DFT results

When tetragonal BaLuCuFeO5 (P4mm) is calculated with r2SCAN+U, the magnetic moment is 0.00 μB/formula unit. When tetragonal CoCuIn2 (P4/mmm) is calculated with DFT (PBEsol) (remark: not the ground state), the net magnetic moment is 0.63 μB per formula unit. When ZrCo3P2 (P6/mmm) is calculated with r2SCAN meta-GGA (remark: doubtful; another spin order may be lower), the magnetic moment is 1.46 μB per formula unit. We ran r2SCAN meta-GGA on CrVO4-type vanadium(III) orthophosphate and found that its net magnetic moment is 0.00 μB/formula unit. We ran DFT-LDA on monoclinic VSnPt2Se8 (C2/m) (remark: another spin order may be lower) and found that its total magnetic moment per formula unit is 1.40 μB. When monoclinic CuP2VSe6 (C2) is calculated with rSCAN (remark: another spin order may be lower), the total magnetic moment per formula unit is 2.00 μB. When LiGaSnSe4 (I-4) is calculated with r2SCAN+rVV10, the total spin moment is 0.00 μB/formula unit. We ran r2SCAN meta-GGA on monoclinic NiFe2VO6 (Pc) and found that its net moment per formula unit is 0.00 μB.